formula & functional & remark & φ_Bp [eV] \\
\hline
crystalline W3Ti electrode on a-ZrO2, with 2 interfacial O atoms per nm² & r2SCAN with HSE06 band edges & a learned potential made the glass; doubtful & 3.97 \\